Calculated properties

We ran r²SCAN+rVV10 on Ba4GaBi4 [P42/nmc] and found that its conventional cell volume (18 atoms) is 740.0 Å³.
When Nb2ScSi [P4/mmm] is calculated with HISS, the conventional cell volume (4 atoms) is 69.16 Å³.
We ran DFT-PBEsol on Mg2AuHf [F-43m] and found that its conventional cell volume (16 atoms) is 300.6 Å³ and its volume per atom is 18.79 Å³.
We ran DFT-r2SCAN on Na3Tm2BiS6 [C2/m] and found that its conventional cell volume is 541.7 Å³, its number of formula units Z is 2 and its volume per atom is 22.57 Å³.
When ordered Hf0.5Ti0.5O2 [Pca2_1] is calculated with DFT-r2SCAN, the conventional cell volume (24 atoms) is 259.7 Å³.
When Fe4CsAs3P [Amm2] is calculated with DFT-r2SCAN, the conventional cell volume is 477.7 Å³, the number of atoms in the cell is 18 and the volume per atom is 26.54 Å³.
We ran DFT-r2SCAN on PbFeF6 [Fm-3m] and found that its conventional cell volume (32 atoms) is 574.7 Å³.
When In2Ga3P4Sb [R3m] is calculated with DFT-PBEsol, the conventional cell volume (hexagonal axes) is 715.8 Å³ and the number of formula units Z is 3.
When VNbY2Se8 [I-4] is calculated with DFT-PBEsol, the conventional cell volume (24 atoms) is 594.6 Å³.
When ZrTl2Br6 [C2/m] is calculated with DFT-PBEsol, the conventional cell volume is 570.4 Å³ and the number of atoms in the cell is 18.
We ran r²SCAN+U on NiWO4 [P2/c] and found that its conventional cell volume is 128.6 Å³ and its number of atoms in the cell is 12.
We ran MACE-MPA-0 (machine-learned potential) on RuPbO4 [Cmmm] and found that its conventional cell volume (12 atoms) is 158.0 Å³ and its volume per atom is 13.16 Å³.
When φ-Al10Mn3 is calculated with DFT-r2SCAN, the conventional cell volume (Z = 2) is 384.8 Å³.
When FeLaSi [P4/nmm] is calculated with DFT-r2SCAN, the conventional cell volume is 120.7 Å³ and the number of formula units Z is 2.
We ran DFT-r2SCAN on VZr8 [I4/mmm] and found that its conventional cell volume is 395.8 Å³ and its number of atoms in the cell is 18.
We ran PBE+D3(BJ) on Nb2PdS6 [C2/m] and found that its conventional cell volume is 332.0 Å³, its number of formula units Z is 2 and its volume per atom is 18.45 Å³.
We ran DFT-HSE06 on LuGaO3 [C2/m] and found that its conventional cell volume (Z = 4) is 260.8 Å³.
When GaInPSb [P222_1] is calculated with MACE-MPA-0 (machine-learned potential), the conventional cell volume is 224.3 Å³, the number of formula units Z is 2 and the volume per atom is 28.04 Å³.
We ran RPBE on RuLaBa2O6 [R-3] (remark: not the ground state) and found that its conventional cell volume (hexagonal axes, Z = 3) is 491.7 Å³.
We ran MACE-MPA-0 (machine-learned potential) on Be2ZnS2Se [Cmc21] and found that its conventional cell volume (24 atoms) is 414.0 Å³ and its volume per atom is 17.25 Å³.
When Nb [Im-3m] is calculated with DFT (LDA), the conventional cell volume (2 atoms) is 34.39 Å³ and the volume per atom is 17.20 Å³.
We ran PET-OMat-S (machine-learned potential) on LiRh4Au2Cd [Pmmm] and found that its conventional cell volume is 125.6 Å³, its number of atoms in the cell is 8 and its volume per atom is 15.70 Å³.
When Al3V4 [I4/mmm] is calculated with DFT-PBEsol, the conventional cell volume is 196.3 Å³ and the number of formula units Z is 2.
When ilmenite-type TiZnO3 [R-3] is calculated with PBEsol+U, the conventional cell volume (hexagonal axes, 30 atoms) is 306.2 Å³ and the volume per atom is 10.21 Å³.
We ran r²SCAN+SOC on chalcopyrite SnZnN2 [I-42d] and found that its conventional cell volume is 215.6 Å³, its number of atoms in the cell is 16 and its volume per atom is 13.47 Å³.
We ran MS2 on beta-AlCo and found that its conventional cell volume (Z = 1) is 22.62 Å³.
We ran TM on PdPt4La [F-43m] and found that its conventional cell volume is 428.5 Å³ and its number of atoms in the cell is 24.
When Al6Cu2Rh [C2/m] is calculated with PET-OMat-S (machine-learned potential), the conventional cell volume is 298.0 Å³ and the number of atoms in the cell is 18.
We ran DFT (LDA) on InSc5Y2N8 [C222] and found that its conventional cell volume is 380.1 Å³ and its number of formula units Z is 2.
When PtPdIr8 [P4/m] is calculated with DFT-r2SCAN, the conventional cell volume (Z = 1) is 143.5 Å³.
When Pb4CdTe5 [I4/m] is calculated with TM, the conventional cell volume is 649.0 Å³, the number of formula units Z is 2 and the volume per atom is 32.45 Å³.
We ran SevenNet-0 (machine-learned potential) on HgMg2Zn2STe4 [P1] and found that its conventional cell volume is 608.6 Å³, its number of formula units Z is 2 and its volume per atom is 30.43 Å³.